Simulation summary

Task: estimate the DFT (r2SCAN) result for MnAl3 (space group I4/mmm).
Answer: mean interband ε2 from 800 to 2500 nm 41